## Cu6TaNbSe8 (F-43m), Ta vacancy
HSE results
remark: further charges may be stable
(0/-) charge transition level above the VBM: 0.85 eV
(0/-) charge transition level below the CBM: 1.45 eV
(-/2-) charge transition level above the VBM: 1.61 eV
(-/2-) charge transition level below the CBM: 0.68 eV

## Sb2Te2S (R-3m), nitrogen-for-tellurium substitution
r2SCAN+rVV10 with HSE06 band edges results
(0/-) charge transition level above the VBM: 0.00 eV
(0/-) charge transition level below the CBM: 0.46 eV

## AgCuHgSiS4 (I-4), S vacancy
r2SCAN with HSE06 band edges results
remark: further charges may be stable
(2+/0) charge transition level above the VBM: 0.31 eV
(2+/0) charge transition level below the CBM: 1.15 eV

## rutile tin dioxide (P42/mnm), gallium-for-tin substitution paired with a zinc-for-tin substitution
r²SCAN results
remark: the host may rearrange around Ga_Sn–Zn_Sn(-1)
(-/2-) charge transition level above the VBM: 0.56 eV

## DyMoO4Cl (C2/m), oxygen on the chlorine site
HSE results
remark: 4f levels left out
(+/0) charge transition level above the VBM: 1.95 eV
(+/0) charge transition level below the CBM: 1.85 eV
(0/-) charge transition level above the VBM: 1.98 eV
(0/-) charge transition level below the CBM: 1.82 eV

## Hg4SeS3 (Pmn21), selenium vacancy
r2SCAN+rVV10 with HSE06 band edges results
remark: further charges may be stable
(2+/+) charge transition level above the VBM: 0.30 eV
(2+/+) charge transition level below the CBM: 0.01 eV
(+/0) charge transition level above the VBM: 0.30 eV
(+/0) charge transition level below the CBM: 0.00 eV

## Y3CuO6 (P-1), chlorine-for-oxygen substitution, crystallographic site 2i, (x, y, z) = (0.15, 0.29, 0.39)
r2SCAN with HSE06 band edges results
(+/0) charge transition level above the VBM: 1.35 eV
(+/0) charge transition level below the CBM: 0.90 eV

## CuMg2GaSe4 (I-42m), hydrogen at an interstitial site
r2SCAN with HSE06 band edges results
remark: further charges may be stable
(+/-) charge transition level above the VBM: 1.34 eV
(+/-) charge transition level below the CBM: 0.87 eV

## KTP-type potassium germanyl phosphate, hydrogen at an interstitial site
HSE results
(+/-) charge transition level above the VBM: 4.50 eV
(+/-) charge transition level below the CBM: 1.14 eV

## 4H-silicon carbide, boron-for-carbon substitution paired with oxygen at an interstitial site
HSE results
(2+/+) charge transition level above the VBM: 0.03 eV
(2+/+) charge transition level below the CBM: 3.11 eV
(+/-) charge transition level above the VBM: 1.82 eV
(+/-) charge transition level below the CBM: 1.32 eV

## HfSnS3 (Pnma), tin on the sulfur site, multiplicity 4, Wyckoff letter c, fractional position 0.17, 0.25, 0.49
DD-RSH-CAM results
remark: further charges may be stable
(+/0) charge transition level above the VBM: 1.19 eV
(+/0) charge transition level below the CBM: 0.63 eV
(0/-) charge transition level above the VBM: 1.25 eV
(0/-) charge transition level below the CBM: 0.57 eV
(-/2-) charge transition level above the VBM: 1.44 eV
(-/2-) charge transition level below the CBM: 0.39 eV

## CaV2O6 (C2/m), O vacancy, site 4i at 0.09 0 0.73
DD-RSH-CAM results
remark: further charges may be stable
(2+/+) charge transition level above the VBM: 2.08 eV
(2+/+) charge transition level below the CBM: 4.33 eV